* Nd3TiSb5 (space group P63/mcm): r²SCAN+rVV10 principal EFG component Vzz at the Ti site -4.24 ×10²¹ V/m², (Vxx − Vyy)/Vzz at the Ti site 0.00, magnitude of the Ti quadrupole coupling constant 25.3 MHz, highest Ti NQR frequency 5.43 MHz
* C7H8MnO7 (space group P3221): r²SCAN+rVV10 principal EFG component Vzz at the Mn site -5.65 ×10²¹ V/m², (Vxx − Vyy)/Vzz at the Mn site 0.01, magnitude of the Mn quadrupole coupling constant 45.1 MHz, highest Mn NQR frequency 13.5 MHz